Simulation summary

Compound	Space group	System	Theory	Remark	Result
ZrCoSbO6	No. 102	-	r²SCAN+U	-	theoretical E_g^dir 1.57 eV; theoretical band gap in the presence of spin-orbit coupling 1.45 eV
Cr3Si10	No. 2	-	the learned potential PET-OMATPES, at its own relaxed structure and not DFT's	-	MLIP-relaxed volume 14.11 Å³/atom; E_f (MLIP energies, MLIP-relaxed geometries) -0.048 eV atom⁻¹; energy relative to competing phases from a machine-learning potential at its own optimized geometries 185 meV atom⁻¹
amorphous La2O3	-	interstitial C, mean over sites	HSE06	this method failed its lab check; a learned potential made the glass	U_eff (q = -3) 0.12 eV
In4PtBa	No. 63	-	r2SCAN	-	ε_2 at 3 eV excluding the intraband (Drude) term 8.7; ε_2 at 5 eV excluding the intraband (Drude) term 4.9